Within r2SCAN+U, the mercury scandium chromium fluoride HgSc₈Cr₈F₄₈ [F4̄3m] (remark: the magnetic order is undecided) is found to have a magnetic moment of 0.00 μB/formula unit.
Within rev-vdW-DF2, BaCu [P63/mmc] is found to have a magnetic moment of 0.00 μB/formula unit.
Within DFT (PBE), the rubidium manganese iodide Rb₂MnI₆ [P3̄m1] is found to have a magnetic moment of 0.00 μB/formula unit.
the indium tin sulfide In₁₀SnS₁₄ [Pm] was studied in DFT (r2SCAN), where its magnetic moment equals 0.00 μB/formula unit.
the zirconium lead boride Zr₅Pb₂B₈ [P6̄m2] was studied in DFT (r2SCAN), where its magnetic moment equals 0.00 μB/formula unit.
Within DFT (r2SCAN), the strontium indium gallium hydride SrInGaH₂ [P3m1] is found to have a magnetic moment of 0.00 μB/formula unit.
Within DFT (PBEsol), GaCr₂C MAX phase (remark: the magnetic order is undecided) is found to have a magnetic moment of 0.00 μB/formula unit.
the chromium molybdenum telluride Cr₂Mo₂Te₅ [P1̄] was studied in r2SCAN+rVV10 (remark: the magnetic order is undecided), where its magnetic moment equals 0.00 μB/formula unit.
intermetallic Mg₅TlGa₂ [I4/mcm] was studied in DFT (r2SCAN), where its magnetic moment equals 0.00 μB/formula unit.
intermetallic Fe₂Ni₅Ga [Fmmm] was studied in DFT (r2SCAN), where its magnetic moment equals 8.36 μB/formula unit.
Within DFT (LDA), the potassium chromium selenide K₂CrSe₂ [Ibam] (remark: not the ground state) is found to have a magnetic moment of 4.0 μB/formula unit.
the iron manganese boride Fe₂MnB₂ [P4/mbm] was studied in HISS, where its magnetic moment equals 7.76 μB/formula unit.
intermetallic Mg₂RhPd [Fm3̄m] was studied in DFT (r2SCAN), where its magnetic moment equals 0.00 μB/formula unit.
Within DFT (r2SCAN), intermetallic Ru₃ZnGaAl₃ [P4mm] is found to have a magnetic moment of 0.00 μB/formula unit.
Within DFT (PBEsol), intermetallic Cu₂Co₃Ni₃ [P4̄m2] (remark: another spin order may be lower) is found to have a magnetic moment of 6.59 μB/formula unit.
Within DFT (r2SCAN), Mn₂Cu₂OSe₂ [I4/mmm] is found to have a magnetic moment of 0.00 μB/formula unit.